Ag2ZnMnO4 [P2/m]
functional: r2SCAN+U
cell volume (Z = 1): 96.32 Å³
volume per atom: 12.04 Å³

Re4CrSi3 [I4/mcm]
functional: r2SCAN meta-GGA
unit cell volume (Z = 4): 419.2 Å³